Simulation summary

Bi12SnO20 [I23], Mn on Sn's site, in the growth that favours it most / r2SCAN with HSE06 band edges (remark: Its formation energy is below zero at every Fermi level, so either the crystal takes up this defect in bulk, or a competing phase that would limit it isn't listed) / charge-state +3 formation energy (EF at the VB maximum) -3.86 eV / charge-state +2 formation energy (EF at the VB maximum) -3.35 eV / charge-state +1 formation energy (EF at the VB maximum) -2.47 eV / charge-state 0 formation energy (EF at the VB maximum) 0.04 eV / charge-state -1 formation energy (EF at the VB maximum) 2.38 eV / charge-state -2 formation energy (EF at the VB maximum) 4.57 eV
cubic Sm6Ni16AlSi6 (samarium nickel aluminum silicide) [Fm-3m] / r²SCAN / volume 14.4 Å3/atom
GaIn6P2As5 [R3m] / r²SCAN (remark: doubtful: the gap is so narrow that the bands may be inverted) / electron band mass 0.03 m_0
CuGaTe2 (110) [I-42d]/ZrOS (110) [P2_13] / r2SCAN+rVV10 / work of separation per unit area 0.972 J/m² / minimum atom–atom distance between film and substrate 2.24 Å / interfacial dipole 0.111 eV
Pd2CuAl3 [P4/mmm] / r²SCAN / ε′(633 nm) -3.4 / imaginary relative permittivity (2nk) at 633 nm 9.9
tetragonal Co2AgCu intermetallic [P4mm] / r²SCAN / lowest zone-center optical phonon frequency (negative if imaginary) 98.20 cm⁻¹
tetragonal SrMnAsF [P4/nmm] / r2SCAN and HSE06 / low-frequency dielectric constant 12.3
hexagonal Pb7Cl2F12 [P-6] / r²SCAN / n (E ⊥ c) 1.906 / refractive index nc (E ∥ c) 1.948
KW3Te3 [R-3] / r2SCAN+rVV10 / total magnetic moment per atom 0.00 Bohr magnetons per atom
trigonal Sc2O2S [P-3m1], at the lattice parameters of Sc2O2Se / HSE06 / calculated band gap Eg 2.92 eV
orthorhombic Ca3MgAu6Ge4 (calcium magnesium gold germanide) [Imm2] / r²SCAN / main component Vzz of the EFG tensor at Mg 0.44 ×10²¹ V/m² / magnitude of the Mg quadrupole coupling constant 2.09 MHz / maximum magnesium nuclear quadrupole resonance (NQR) frequency 0.628 MHz
HgCdTe2 (100) [P-4m2] [zincblende (110)]/ZnS (110) [F-43m] / r2SCAN+rVV10 / work of separation per unit area 0.27 J/m² / minimum atom–atom distance between film and substrate 2.65 Å / interfacial dipole -0.41 eV